Simulation summary

1. RhSbS (P2₁3): hybrid DFT (HSE06) calculated Eg (direct) 1.82 eV
2. LaAlN₂ (01-12) (P3₁21): r2SCAN+rVV10 valence band maximum below the vacuum level 4.05 eV
3. Br₅Cl (C2): r2SCAN+D4 theoretical density 3.74 g/cm³
4. Li2SrBe(PO4)2 (P-1), no spin: DFT (r2SCAN) theoretical density 3.45 g/cm³, cohesive energy (E_coh) 5.50 eV per atom
5. cubic BaBiO₃ (Fm-3m): r2SCANh calculated Eg (direct) 1.92 eV, theoretical density 7.91 g/cm³, formation energy with respect to competing phases 20 meV/atom [experiment: BaBiO3 (orthorhombic): density = 7.88 g/cm³]
6. Cs₂AuP (Cmcm): DFT-PBE calculated VBM–CBM gap 0.85 eV
7. AuCrO2 (R-3m): DFT-PBEsol largest local moment 2.24 μB, Js 0.00 T, magnetic energy difference ΔE = E_other − EFM (lowest-energy other order) -52 meV per magnetic atom
8. ZrSiC2 (R3m): DFT-PBEsol lowest optical phonon frequency at Γ (imaginary shown as negative) -109.2 cm⁻¹